With r2SCANh, we obtain for AgCu3TiTe4 (P-43m) a volume of 26 Å³/atom.

Calculations on Ba4AgAl (P4/mmm) with r2SCAN+rVV10 yield a volume of 44 Å³/atom.

Calculations on CePt2Al2 (P4/nmm) with r2SCAN yield a magnitude of ms(Ce) with SOC of 0.90 μB.

With PBEsol+DMFT at 600 K with U = 9.3 eV, we obtain for Ni5(SeO3)4Br2 (P-1) (u: 9.3, double counting: following, bands: pbesol, kelvin: 600) a proportion of states on the magnetic ions at the poorer edge of the DMFT band gap, defined as 0 if the gap is absent or set by a broad band of 28 %.

With r2SCAN, we obtain for PdPtBi2 (P-3m1) a mean atoms-in-molecules (AIM) basin volume for Pd of 19.6 Å³, a mean atoms-in-molecules (AIM) basin volume for Pt of 22.7 Å³ and a mean atoms-in-molecules (AIM) basin volume for Bi of 24.5 Å³.

Calculations on BaSr2In2As4 (C2/m) with r2SCAN+rVV10 yield an electron occupation of the 5p subshell per barium atom of 6.0, a centroid of the occupied Ba 5p PDOS (E_VBM = 0) of -13.49 eV, an electron occupation of the 5s subshell per indium atom of 1.2, a centroid of the occupied In 5s PDOS (E_VBM = 0) of -6.19 eV, an electron occupation of the 5p subshell per indium atom of 1.8 and an electron occupation of the 4s subshell per arsenic atom of 1.7.

Calculations on Sc4As2PS (P2/m) with r2SCAN yield an EFG tensor eigenvalue Vzz for P of -0.28 ×10²¹ V/m², a P quadrupolar asymmetry parameter ηQ of 0.95, an EFG tensor eigenvalue Vzz for S of 0.65 ×10²¹ V/m², a S quadrupolar asymmetry parameter ηQ of 1, an absolute value of the nuclear quadrupole coupling constant of sulfur of 1.09 MHz and a highest-frequency S NQR line of 0.631 MHz.

Calculations on Ag3AlF6 (Fm-3m) with r2SCAN yield a distance to the convex hull of 96 meV/atom, an E_coh per atom of 3.92 eV atom⁻¹ and a crystallographic density Dx of 5.57 g cm⁻³.

With r2SCAN, we obtain for ordered Mg0.25Cd0.75O (Pmmm) an elastic tensor component C44 of 65.3 GPa, an elastic tensor component C55 of 58.2 GPa and an elastic tensor component C66 of 65.8 GPa.

With r2SCAN, we obtain for Fe14RuIr (Cmmm) a shortest Fe–Fe distance of 2.45 angstrom, a minimum Fe–Ir interatomic distance of 2.52 angstrom and a minimum Fe–Ru interatomic distance of 2.52 angstrom.

With dielectric-dependent PBE0, we obtain for amorphous Ta0.9Nb0.1O2.5 on 4H-SiC (remark: a learned potential made the glass) a calculated insulator band gap of 5.450 eV.

Calculations on HoAgSe2 (P212121) with r2SCAN yield a wavenumber of the most intense infrared band of 124 1/cm, an intensity of the strongest infrared line of 227 km/mol, an infrared intensity sum of 900 km/mol and a highest polar LO phonon frequency of 208 1/cm.

Calculations on MgCd4S5 (I-4) with r2SCAN+rVV10 yield an average frequency weighted by the Mg partial VDOS of 262 1/cm, an average frequency weighted by the Cd partial VDOS of 99 1/cm and an average frequency weighted by the S partial VDOS of 250 1/cm.

With r2SCAN+U shifted to the HSE06 gap, we obtain for Li2CoSiO4 (Pmn21) a zero-frequency electronic refractive index of 1.68, an ion-clamped dielectric constant of 2.83, an index of refraction at 589 nm of 1.70, a birefringence in the long-wavelength limit of 0.023, a 589 nm birefringence of 0.026 and a νd of 52.

Calculations on Zr3PoCl7 (P1) with r2SCAN+rVV10 yield an electron effective mass at 14° from the normal to the ac plane of 2.3 mₑ and an effective mass of electrons at an angle of 14° to the crystallographic c axis of 3.4 mₑ.

Calculations on Sr3Sc2MoO9 (C2/m) with r2SCAN yield an energy spacing of the two uppermost valence bands of 0.00 eV.